Simulation summary

## Ag₂GdZn₃ (space group P6/mmm)
r2SCAN results
lightness (L*): 81
a*: 1
CIELAB b* (+ yellow, − blue): 20
CIELAB chroma: 20

## potassium tetrafluoroaluminate (space group P4/mmm)
r2SCAN results
hole effective mass in the ab plane: 9.6 m_e
m_h* along c: 3.4 m_e

## C₆H₄N₂S₄ (space group P2₁/c)
r2SCAN+rVV10 results
EFG V_zz (N): 7.19 ×10²¹ V/m²
asymmetry parameter of the electric field gradient at N: 0.93
unsigned quadrupole coupling constant (QCC) of N: 3.55 MHz
highest-frequency N NQR line: 3.50 MHz

## IrNi₂ (space group I4/mmm), Cu at the Ni position (CuNi), site fraction 1/18
HSE06 results
DOS within ~0.4 eV of E_F: 0.887 states/eV per atom

## B₃MoZr (space group Cmcm)
r2SCAN results
bulk modulus K: 274 GPa

## FePtRu (space group I4mm)
LDA results
remark: not the ground state
total magnetic moment per atom: 0.51 μ_B/atom

## GeInSe (space group R3̄m), conduction-band electrons
r2SCAN+SOC results
remark: The undoped crystal's own electrons and holes change the coefficient by 10 μV/K or more up to 10¹⁸ per cm³ at 900 K, and the second set's often at heavier doping and lower temperature too. Those values hang on the gap, and on giving electrons and holes the same relaxation time. r2SCAN usually makes a gap too narrow. HSE06 gives these bands a gap of 0.71 eV
S (300 K, doping 1e+18 cm⁻³): -157 μV K⁻¹
S (300 K, doping 1e+19 cm⁻³): -51 μV K⁻¹

## TlMoO2(PO4) (space group Fddd), (111) surface
r2SCAN results
surface ionization potential (IP): 7.67 eV